First-principles data

With hybrid DFT (HSE06), we obtain for a (100)-oriented Au6CuIn2 surface (space group P4_2/mnm) (slab thickness = 8.8 Å) (remark: doubtful: it includes the strain energy of another functional's geometry) a surface energy σ of 0.91 J/m^2.
With r2SCAN+rVV10, we obtain for double perovskite tricalcium tungstate (10-1) grown on tetragonal AlInAs2(112) [zincblende (110)] a separation work of 1.59 J/m^2, a shortest distance across the interface of 1.76 Å and an interface dipole (ID) of -1.39 eV.
Calculations on Fe2NbGe (space group Fm-3m) with DFT (r2SCAN) yield a shortest Fe–Ge distance of 2.58 Å and a shortest Fe–Nb distance of 2.58 Å.
With PBEsol with spin-orbit coupling in second variation, we obtain for Fe2Ni5Al (space group P4/mmm) a μ_orb of the most magnetic atom (PBEsol) of 0.044 μ_B.
With DFT-PBEsol, we obtain for Pb2AlTaO6 (space group Fm-3m) a formation enthalpy of -2.32 eV atom⁻¹.
Calculations on Nb6MnAl (space group Pm-3) with DFT (r2SCAN) (remark: metallic, and in good metals electrons carry most of the heat) yield a B/G of 1.80, a P-wave velocity VP of 6.01 km s⁻¹, a shear wave velocity of 3.40 km s⁻¹, a Debye sound velocity vD of 3.78 km s⁻¹, a θD of 435 K and a κ_min of 1.1 W/m-K.
With DFT (r2SCAN), we obtain for Cu3AuZn3 (space group P-1) an electronic DOS at the Fermi energy of 0.28 per eV per atom.
Calculations on In2Se3 (space group P-3m1) with r2SCAN+rVV10 yield a sliding barrier ΔE_slide of 2.61 meV Å⁻².
With r2SCAN+rVV10, we obtain for Cs2RbSb2Cl9 (space group P-3m1) a Rb NQCC (absolute value) of 0.298 MHz, a highest NQR transition frequency for Rb of 0.149 MHz, a Vzz(Sb) of -4.89 ×10²¹ V/m², an EFG asymmetry (Sb) of 0.00, a Sb NQCC (absolute value) of 64.2 MHz and a highest NQR transition frequency for Sb of 19.3 MHz.
Calculations on a vacancy on the Cl sublattice in Rb2PtCl6 (space group Fm-3m) with DD-RSH-CAM yield an ε(+/0) − Ev of 1.91 eV, an Ec − ε(+/0) of 2.97 eV, an ε(0/-) − Ev of 4.09 eV and an Ec − ε(0/-) of 0.79 eV.
Calculations on CaCm(PO4)2 (space group P-1) with DFT (r2SCAN) yield an orbital-resolved DOS at EF for Ca 3d (eV⁻¹ per Ca atom) of 0.033, a Cm 6d partial density of states at the Fermi level per eV per Cm atom of 0.046, a Cm 5f partial density of states at the Fermi level per eV per Cm atom of 0.86, an orbital-resolved DOS at EF for P 3p (eV⁻¹ per P atom) of 0.005 and an orbital-resolved DOS at EF for O 2p (eV⁻¹ per O atom) of 0.49.
With SevenNet-0 (machine-learned potential), we obtain for Sr2IrGe (space group R3m) a formation enthalpy of -0.56 eV atom⁻¹.
In experiments on TaSe2 (2H, P63/mmc), the band gap is 0 eV (a metal, no gap). Calculations on 4Hb-TaSe2 (space group P63/mmc) with r2SCAN+rVV10 yield a theoretical band gap Eg of 0.00 eV.
With hybrid DFT (HSE06), we obtain for Tl2AuBr4 (space group P4/mmm) a largest sphere-integrated Au moment magnitude of 0.37 μ_B and a largest sphere-integrated Br moment magnitude of 0.10 μ_B.
With r2SCAN+U, we obtain for Sr6Ni5O15 (space group R32) (at 300 K) a phonon frequency below which 50% of the heat is carried for a grain size of 100 nm of 60 1/cm and a phonon frequency below which 90% of the heat is carried for a grain size of 100 nm of 316 1/cm.
With r2SCAN with HSE06 band edges, we obtain for Al vacancy in InAl3As4 (space group P-43m) (in the growth that favours it most) a formation energy (charge -3, Fermi level at VBM) of 6.02 eV.
Calculations on Ag2MnSiSe4 (space group I-4) (fixed Na2MnSiSe4 cell) with DFT (r2SCAN) yield an electron band mass of 0.17 m_e.
Calculations on Mn2Pt3Zn (space group P4/mmm) with DFT (r2SCAN) yield a Bader partial charge averaged over Mn sites of 0.97 e, a Bader partial charge averaged over Pt sites of -0.86 e and a Bader partial charge averaged over Zn sites of 0.63 e.
With vdW-DF-cx, we obtain for LaIrSiN (space group P4/nmm) an electronic DOS in a window of about ±0.4 eV centered on the Fermi energy of 0.334 states/eV per atom.
With r2SCAN+rVV10, we obtain for MnZr4Te8 (space group C2/m) a magnetic moment per atom of 0.00 μB per atom.
Calculations on Y8NiSe4S3 (space group R-3m) with DFT (r2SCAN) yield an imaginary part of the dielectric constant due to interband transitions at 0.5 eV of 41, an imaginary part of the dielectric constant due to interband transitions at 0.75 eV of 41, an imaginary part of the dielectric constant due to interband transitions at 1 eV of 26, an imaginary part of the dielectric constant due to interband transitions at 1.25 eV of 14, an imaginary part of the dielectric constant due to interband transitions at 1.5 eV of 8.1 and an imaginary part of the dielectric constant due to interband transitions at 2 eV of 5.4.
With r2SCAN+rVV10, we obtain for a (20-1)-oriented Ag2InGaTe2Se2 surface (space group C2) (outermost layer AgGaSe2, subsurface AgInTe2, from the bulk band edges) an E_vac − E_VBM of 5.54 eV.
With r2SCAN with HSE06 band edges, we obtain for B vacancy in Sr3BN3 (space group P4/mmm) (in the growth that favours it most) a formation energy (charge +1, Fermi level at VBM) of 1.33 eV, a formation energy (charge 0, Fermi level at VBM) of 2.16 eV, a formation energy (charge -2, Fermi level at VBM) of 4.13 eV and a formation energy (charge -3, Fermi level at VBM) of 5.39 eV.
Calculations on tetragonal Cs2HgO2(001) covered by cubic cesium lead bromide (100) with r2SCAN+rVV10 with HSE06 band edges yield a valence band offset ΔEv (positive if lower in Cs2HgO2) of 1.63 eV.